DFT results

With vdW-DF2, we obtain for tetragonal terbium tetraboride (TbB4) [P4/mbm] a cell volume V of 210.4 Å³ and a number of formula units Z of 4.

Calculations on monoclinic W4B3 [C2/m] with GGA-PBEsol yield a volume of the conventional unit cell of 159.5 Å³, a number of atoms in the cell of 14 and a volume per atom of 11.40 Å³.

Calculations on tetragonal AgGaSiTe4 [I-4] with r²SCAN+rVV10 yield a cell volume of 424.1 Å³ and a number of atoms in the cell of 14.

Calculations on hexagonal Sc3As2Se [P63/mmc] with PET-OMat-S (machine-learned potential) yield a conventional cell volume (12 atoms) of 249.5 Å³.

Calculations on trigonal TiSi2Se6 [P-31m] with r²SCAN yield a unit-cell volume of 186.0 Å³, a number of atoms in the cell of 9 and a volume per atom of 20.67 Å³.

Calculations on monoclinic Tl2TeO2F4 [C2/m] with HSE06+D3 yield a unit cell volume of 343.3 Å³ and a number of atoms in the cell of 18.

With r²SCAN, we obtain for orthorhombic Nb2V3B6 [Cmmm] a unit-cell volume of 211.0 Å³ and a number of atoms in the cell of 22.

Calculations on tetragonal Ti4MoNi [P4/mmm] with PET-OMat-S (machine-learned potential) yield a volume of the unit cell (6 atoms) of 92.77 Å³ and a volume per atom of 15.46 Å³.

With r²SCAN, we obtain for β-copper gallium oxide a volume of the unit cell of 188.3 Å³ and a number of formula units Z of 4.

Calculations on monoclinic BiFeInTe4 [Pc] with r²SCAN+rVV10 yield a volume of the unit cell of 940.2 Å³ and a number of atoms in the cell of 28.

With DFT-LDA, we obtain for diamond (carbon) a unit-cell volume (8 atoms) of 44.07 Å³.

Calculations on tetragonal Ag2LiZn [P4/mmm] with r²SCAN yield a volume of the conventional unit cell of 61.07 Å³, a number of atoms in the cell of 4 and a volume per atom of 15.27 Å³.